Simulation summary

crystal, space group, system, method, remark, result
Cu3Se8, R-3, -, DFT-r2SCAN, -, E_f -0.04 eV atom⁻¹
In3Al2PAs4, R3m, "(11-20) surface, 4.2 Å film", DFT-PBEsol, doubtful: it includes the strain energy of another functional's geometry, E_surf 0.54 J m-2